First-principles data

Li8MgNp2O12 (P-1), element: Np; harmonic phonons in HSE06 (as a correction to r2SCAN's); upper-to-lower edge frequency ratio of the lowest phonon band gap (HSE06, 1 if no gap) 1.03; ZPE (HSE06) 66.0 meV/atom; vibrational entropy at 298 K (HSE06) 419 J/(mol K); lattice heat capacity at 298 K from HSE06 harmonic phonons 444 J/(mol K); average vibrational frequency of Np (HSE06) 185 1/cm; Np mean force constant ⟨F⟩ from HSE06 977 N/m
La2AcNpO8 (C2/c), element: Np; harmonic phonons in HSE06 (as a correction to r2SCAN's); upper-to-lower edge frequency ratio of the lowest phonon band gap (HSE06, 1 if no gap) 1.07; ZPE (HSE06) 53.4 meV/atom; vibrational entropy at 298 K (HSE06) 300 J/(mol K); lattice heat capacity at 298 K from HSE06 harmonic phonons 248 J/(mol K); average vibrational frequency of Np (HSE06) 191 1/cm; Np mean force constant ⟨F⟩ from HSE06 916 N/m